r2SCAN shifted to the HSE06 gap predicts that AuAcSbH (space group P3m1) has a refractive index at 589 nm (across c) of 4.49 and a refractive index at 589 nm (along c) of 4.18.

r2SCAN+rVV10 with HSE06 band edges gives S vacancy in RbKS (space group Pnma) (remark: further charges may be stable) a zero phonon line (electron capture at charge +2) of 2.28 eV, a relaxation energy (electron capture at charge +2) of 0.52 eV, a mean phonon energy (electron capture at charge +2) of 18 meV, a lower bound on the Huang Rhys factor (electron capture at charge +2) of 29.3, a classical barrier to nonradiative capture (electron capture at charge +2) of 1.50 eV and an emission peak if radiative (electron capture at charge +2) of 1.77 eV.

r2SCAN with HSE06 band edges gives an erbium-on-barium substitution in BaGaBO3F2 (space group P63/m) (remark: 4f levels left out) a transition level above valence band (+1/0) of 5.55 eV and a transition level below conduction band (+1/0) of 1.67 eV.

r2SCAN+rVV10 predicts that LiBi3Te2 (space group R-3m) has a plasmonic quality −ε1/ε2 at 350 nm of 0.94, a reflectance at 350 nm of 67 % and a contrast of the reflectance between polarisations at 350 nm of 6 points.

MVS predicts that Zn4SSeTe2 (space group P3m1) has a computed band gap of 1.69 eV.

r2SCAN+U predicts that Fe2YO4 (space group P-1) has a largest spin moment within a sphere of 3.86 μB.

r²SCAN gives NbRuO5 (space group P-1) a net magnetic moment of 0.00 μB per atom.

r²SCAN gives PdIrLa2 (space group P21/m) an elastic constant (C44) of 24.8 GPa, an elastic constant (C55) of 20.6 GPa, an elastic constant (C66) of 35.2 GPa, an elastic constant (C15) of 3.1 GPa, an elastic constant (C25) of 0.1 GPa and an elastic constant (C35) of -7.1 GPa.

r2SCAN shifted to the HSE06 gap gives EuBa2O3Br (space group P4/nmm) an onset of direct absorption at 1 per μm of 3.74 eV, a computed onset above band gap of 0.32 eV, an onset of direct absorption at 10 per μm of 3.88 eV, a direct absorption at 589 nm of 0.00 per μm and an efficiency of an ideal solar cell 0.5 μm thick by direct absorption of 0.4 %.

rVV10 gives a sheet of W2Mo3S2Se8 (space group Cm) (1 layer) a mean electron effective mass of 0.53 electron masses.

r²SCAN predicts that Ni4CaAsP2 (space group P4/mmm) has a colour CIELAB (L*) of 69, a colour CIELAB (a*) of -1, a colour CIELAB (b*) of 0.00 and a colour CIELAB (C*) of 1.

r2SCAN+U predicts that a (101)-oriented surface of SnFeF6 (space group P-1) (outermost layer F, subsurface 2 F) has a tensile surface stress averaged over directions of 0.2 N/m.

r²SCAN predicts that RhScCa3O6 (space group R-3c) has a shear modulus of 67.1 GPa, a Young's modulus of 172 GPa, a Poisson ratio of 0.28, a density of 4.54 g/cm³, a hydrostatic bulk modulus of 132 GPa and a universal anisotropy index of 0.52.

r²SCAN gives Hf2MnLi2Se6 (space group C2/m) a mean spins with what they induce (Mn) of 5 μB.

PET-OMAD-S (machine-learned potential) gives a (001)-oriented surface of V3SiC (space group Pnma) (11.1-Å-thick slab) a surface energy of 2.72 J/m².

LDA gives SiSn (space group P63mc) a bulk modulus of 66 GPa.

r²SCAN gives tin dissolved at low concentration in Zn20Ni2Zr (space group Fd-3m) (remark: it replaces Zn) a heat of solution at saturation of 0.17 eV and a change of volume of 7.5 Å³ per solute atom.

r²SCAN gives a (100)-oriented surface of ScBa2O3F (space group I4mm) (outermost layer ScBa2O3F, subsurface ScBa2O3F, from the bulk band edges) a surface ionization energy of 4.08 eV.

r2SCAN with HSE06 band edges predicts that a chlorine-on-oxygen substitution in Nb2Ba4O9 (space group P63/m) (12i Wyckoff site with reduced coordinates (0.11, 0.36, 0.61)) has an emission width at 300 K (hole capture at charge 0) of 0.66 eV.

r²SCAN gives amorphous ZrO2 with a Ta3Pt overlayer (remark: a learned potential made the glass) a work function of the parted electrode of 4.09 eV and a unrelaxed work of separation of 3.90 J/m².

r²SCAN predicts that InAuY4O (space group Cmcm) has a states at Fermi level with spin-orbit coupling of 0.31 per eV per atom.

r2SCAN+U predicts that RuFeSr2O6 (space group C2/m) has an energy above hull of 0.0 meV/atom and a density of 5.89 g/cm³.

r2SCAN+rVV10 predicts that CdBiKCl6 (space group P-31c) has an energy above hull of 20 meV/atom, a cohesive energy of 2.95 eV/atom, a density of 3.50 g/cm³ and a formation energy with spin-orbit coupling of -1.495 eV/atom.

HSE06 gives a (001)-cut slab of Ni2Co6Fe (~10 Å thick, indexed on the ordered crystal's axes, outermost Co replaced by Mn) a density of states within about 0.2 eV of the Fermi level of 0.196 states/eV per atom, a spin polarisation near the Fermi level of 18.89 % and a largest spin moment on one atom of 3.998 μB.

r²SCAN predicts that a (10-1)-oriented surface of CsSiP2O7F (space group P21) (outermost layer F, subsurface Si, O and CsO2, from the bulk band edges) has a surface electron affinity of 1.32 eV.

r2SCAN+rVV10 gives BiTlSe2 (space group R-3m) a rms displacement at 298 K (Tl, c) of 0.147 Å, a rms displacement at 298 K (Tl, perpendicular to c) of 0.149 Å, a rms displacement at 298 K (Bi, c) of 0.120 Å, a rms displacement at 298 K (Bi, perpendicular to c) of 0.107 Å, a rms displacement at 298 K (Se, c) of 0.108 Å and a rms displacement at 298 K (Se, perpendicular to c) of 0.099 Å.

r2SCAN+U predicts that MoZrCa2O6 (space group P21/c) has a bulk modulus of 170 GPa.

PBEsol predicts that GaFrSSe (space group P-1) has a formation energy of -0.99 eV per atom.

r2SCAN+rVV10 gives EuNaFr2I6 (space group Fm-3m) a volume of 45.9 Å³ per atom.

r²SCAN gives ZnCu2Sr (space group R3m) a mean Bader basin volume (Sr) of 21.7 Å³, a mean Bader basin volume (Cu) of 20.2 Å³ and a mean Bader basin volume (Zn) of 20.6 Å³.

r²SCAN predicts that YNaP2S6 (space group P-1) has an electronic permittivity of 4.89, an ionic permittivity of 4.69, a refractive index of 2.21, a birefringence of 0.210, a reflectance below the gap of 0.142 and an electronic polarisability of 30.6 Å³ per formula unit.

LDA predicts that AuCNS (space group R3m) has a formation energy of 0.42 eV per atom.